Compound	Space group	Method	Enthalpy of formation [eV atom⁻¹]
CsLuO₂	#194	rMS-RPBEl	-2.4